First-principles data

Task: estimate the r2SCAN meta-GGA result for Ga1 Pt4 Sb3 Sr2 (P4̄m2, tetragonal).
Answer: ħω_p (intraband, unscreened) 4.57 eV, lowest bare plasma energy over all polarisations 3.63 eV, energy of the lowest-lying plasmon 13.51 eV, Q_LSP (−ε′/ε″) at 633 nm 0.36, percentage of solar radiation absorbed by an opaque slab 42 % and VLT (10 nm film) 36 %

Task: estimate the r2SCAN meta-GGA result for Au2 Fe1 (C2/m, monoclinic).
Answer: Fe spin moment magnitude (with SOC) 3.14 Bohr magnetons

Task: estimate the r2SCAN meta-GGA result for Ru1 Sc1 Ta1 (Cmcm, orthorhombic).
Answer: volume per atom 17.3 A^3/atom

Task: estimate the r2SCAN meta-GGA result for Fr1 Lu1 Se2 (R3̄m, rhombohedral) (-0.8% biaxial strain in the (10-10) plane).
Answer: ΔE vs. the undeformed cell 1.109 meV per atom and avg. in-plane stress (+ = tension) -0.710 GPa